DFT results

- Sr4Mn9O17 in #5: PBE+U unit-cell volume (Z = 2) 793.2 Å³, volume per atom 13.22 Å³
- Li5Pd in #189: r²SCAN volume of the conventional unit cell 96.49 Å³, number of formula units Z 1
- As2Si3O9 in #176: PET-OMAD-S+D3(BJ) (machine-learned potential) unit-cell volume 359.7 Å³, number of formula units Z 2
- alpha-tungsten(VI) chloride: optB88-vdW volume of the unit cell (hexagonal axes, 21 atoms) 533.0 Å³
- NbP6O12 in #148: vdW-DF2 unit cell volume (hexagonal axes, Z = 3) 883.2 Å³
- MgHg2ZnS4 in #160: PET-OMat-S (machine-learned potential) unit cell volume (hexagonal axes, 24 atoms) 580.5 Å³
- Ti2SiO6 in #5: rigid-ion Morse (force field) unit cell volume 298.7 Å³, number of atoms in the cell 18, volume per atom 16.59 Å³
- CsKGe2I6 in #160: r²SCAN unit cell volume (hexagonal axes, 30 atoms) 1335 Å³
- Cd3S2Te in #8: GGA-PBEsol unit-cell volume (24 atoms) 664.4 Å³, volume per atom 27.68 Å³
- BaS4O13 in #15: r²SCAN unit cell volume 1051 Å³, number of formula units Z 4
- SrZrSbPO8 in Cm: SevenNet-0 (machine-learned potential) unit cell volume (24 atoms) 378.9 Å³
- Sr3Ti2ZrO9 in #164: rigid-ion Morse (force field) unit-cell volume (Z = 1) 191.9 Å³
- TiPdSi2 in P21/m: GGA-PBE unit cell volume (Z = 2) 121.4 Å³, volume per atom 15.17 Å³
- K2MnHgCl6 in #2: HSE (remark: not the ground state) conventional cell volume (10 atoms) 274.6 Å³, volume per atom 27.46 Å³
- Al6N5P in #8: MACE-MPA-0 (machine-learned potential) unit cell volume 290.5 Å³, number of formula units Z 2
- InAl3As4 in Cm: GGA-PBEsol volume of the unit cell (16 atoms) 385.9 Å³
- Pd2Au2Cu in #12: r²SCAN cell volume 306.7 Å³, number of atoms in the cell 20, volume per atom 15.34 Å³
- WReS2Se2 in #156: r²SCAN+D3(BJ) unit-cell volume (Z = 1) 114.3 Å³, volume per atom 19.05 Å³
- Cs2LaYO4 in #10: HSE cell volume V 157.9 Å³, number of atoms in the cell 8
- Sr2NiCu in #160: GGA-PBEsol unit cell volume (hexagonal axes, Z = 3) 345.1 Å³, volume per atom 28.76 Å³
- NaMgSb in F-43m: r²SCAN unit-cell volume 334.0 Å³, number of formula units Z 4, volume per atom 27.83 Å³
- SiGe4C in #156: DFT-LDA cell volume (6 atoms) 111.0 Å³
- Ga5N2PAs2 in #160: r²SCAN unit-cell volume (hexagonal axes) 524.5 Å³, number of formula units Z 3
- HfPtSe4 in C2/m: DFT-LDA unit cell volume (12 atoms) 267.2 Å³, volume per atom 22.27 Å³